Within r²SCAN, calcium hexafluoroplatinate(IV) (space group R-3, #148) is found to have a u_rms of Ca along c at 298 K of 0.113 Å, a √⟨u_⊥c²⟩ of Ca at 298 K of 0.140 Å, a u_rms of Pt along c at 298 K of 0.098 Å, a √⟨u_⊥c²⟩ of Pt at 298 K of 0.124 Å, a u_rms of F along c at 298 K of 0.157 Å and a √⟨u_⊥c²⟩ of F at 298 K of 0.164 Å.
Within r²SCAN, copper silver sulfide (space group Cmcm, #63) is found to have a square root of the a-axis mean-square displacement of S at 298 K of 0.127 Å, a root mean square displacement (RMSD) of S along the crystallographic b axis at 298 K of 0.125 Å and a u_rms of S along c at 298 K of 0.134 Å.
Within r²SCAN, O4PZr (space group Cm, #8) is found to have a square root of the a-axis mean-square displacement of O at 298 K of 0.091 Å, a root mean square displacement (RMSD) of O along the crystallographic b axis at 298 K of 0.100 Å and a u_rms of O along c at 298 K of 0.105 Å.
Ba3Cu2Rb2S10Sb2 (space group C2/m, #12) was studied in r²SCAN+rVV10, where its square root of the a-axis mean-square displacement of Rb at 298 K equals 0.144 Å, its root mean square displacement (RMSD) of Rb along the crystallographic b axis at 298 K equals 0.140 Å, its u_rms of Rb along c at 298 K equals 0.151 Å, its square root of the a-axis mean-square displacement of Ba at 298 K equals 0.114 Å, its root mean square displacement (RMSD) of Ba along the crystallographic b axis at 298 K equals 0.145 Å and its u_rms of Ba along c at 298 K equals 0.107 Å.
ordered PtSe0.5S0.5 (space group P-4m2, #115) was studied in r²SCAN, where its u_rms of Pt along c at 298 K equals 0.066 Å, its √⟨u_⊥c²⟩ of Pt at 298 K equals 0.083 Å, its u_rms of Se along c at 298 K equals 0.064 Å, its √⟨u_⊥c²⟩ of Se at 298 K equals 0.078 Å, its u_rms of S along c at 298 K equals 0.066 Å and its √⟨u_⊥c²⟩ of S at 298 K equals 0.080 Å.
Within r²SCAN+rVV10, SrInAlTe4 (space group P4/nbm) is found to have a u_rms of Te along c at 298 K of 0.115 Å and a √⟨u_⊥c²⟩ of Te at 298 K of 0.120 Å.
Within r²SCAN, ordered Ba0.5Ca0.5O (space group Pnma, #62) is found to have a square root of the a-axis mean-square displacement of Ba at 298 K of 0.086 Å, a root mean square displacement (RMSD) of Ba along the crystallographic b axis at 298 K of 0.090 Å, a u_rms of Ba along c at 298 K of 0.088 Å, a square root of the a-axis mean-square displacement of Ca at 298 K of 0.079 Å, a root mean square displacement (RMSD) of Ca along the crystallographic b axis at 298 K of 0.083 Å and a u_rms of Ca along c at 298 K of 0.077 Å.
O4RuSr (space group I4_1/amd, #141) was studied in r²SCAN, where its √⟨u_⊥c²⟩ of Sr at 298 K equals 0.112 Å, its √⟨u_⊥c²⟩ of Ru at 298 K equals 0.108 Å and its √⟨u_⊥c²⟩ of O at 298 K equals 0.150 Å.